| formula | space group | method | result | experiment |
|---|---|---|---|---|
| α-PrB3O6 | - | r2SCAN+rVV10 | shear modulus of elasticity 61 GPa; modulus of elasticity in tension 160 GPa | - |
| Fe2CoSnC | Cmmm, No. 65 | r²SCAN | shear modulus of elasticity 83.8 GPa; modulus of elasticity in tension 216 GPa; Poisson's ratio 0.29; ρ 8.49 g/cm³; incompressibility K 171 GPa; universal anisotropy index A^U 0.31 | - |
| Ti2VTe4 | Cm | r²SCAN | shear modulus of elasticity 32.0 GPa; modulus of elasticity in tension 79.3 GPa; Poisson's ratio 0.24; ρ 6.19 g/cm³; incompressibility K 50.5 GPa; universal anisotropy index A^U 0.56 | - |
| Y3MnGa3Ge2 | P-62m, No. 189 | r²SCAN | shear modulus of elasticity 53.9 GPa; modulus of elasticity in tension 133 GPa; Poisson's ratio 0.23; ρ 6.31 g/cm³; incompressibility K 82.6 GPa; universal anisotropy index A^U 0.43 | - |
| cubic perovskite BaMoO3 | - | r²SCAN | shear modulus of elasticity 96 GPa; modulus of elasticity in tension 245 GPa | shear modulus 94 GPa (cubic perovskite) |
| LiCaH3 | R-3c, No. 167 | r²SCAN | shear modulus of elasticity 42 GPa; modulus of elasticity in tension 91 GPa | - |
| LaZnAl3 | I4mm, No. 107 | r²SCAN | shear modulus of elasticity 52.1 GPa; modulus of elasticity in tension 128 GPa; Poisson's ratio 0.22; ρ 4.66 g/cm³; incompressibility K 76.9 GPa; universal anisotropy index A^U 0.15 | - |
| RuW2Se4 | P-1 | r2SCAN+rVV10 | shear modulus of elasticity 35 GPa; modulus of elasticity in tension 88 GPa | - |